Simulation summary

Sn$_{2}$Te$_{5}$ (C2/m) was studied in HSE06, where its computed band gap equals 0.74 eV.

Within r²SCAN, AgCmS$_{2}$ (P2$_{1}$/c) is found to have a computed least direct gap of 1.70 eV.